Computed values

* RuCoNiCu2Al5 (Amm2): optB88-vdW (remark: doubtful: it includes the strain energy of another functional's geometry) E_mix (ref. RuNi2Cu2Al5 and RuCo2Cu2Al5, both Amm2) -6.198 meV atom⁻¹